{"compound": "double perovskite LiBa2ReO6", "space_group": "Fm-3m", "method": "a learned potential, quasi-harmonic to first order, on a structure that the potential relaxed and DFT didn't", "mean linear thermal expansivity at room temperature calculated with a machine-learned force field (MLFF) [ppm/°C]": 16.9, "MLIP-predicted mean CLTE, 300 K to 1000 K [ppm/°C]": 18.3, "Grüneisen γ (300 K, ML potential)": 1.97, "thermal pressure coefficient αK_T at room temperature (MLIP) [MPa/K]": 4.90, "αa(300 K) from a machine-learned interatomic potential [ppm/°C]": 16.9, "b-axis CTE at room temperature (ML potential) [ppm/°C]": 16.9}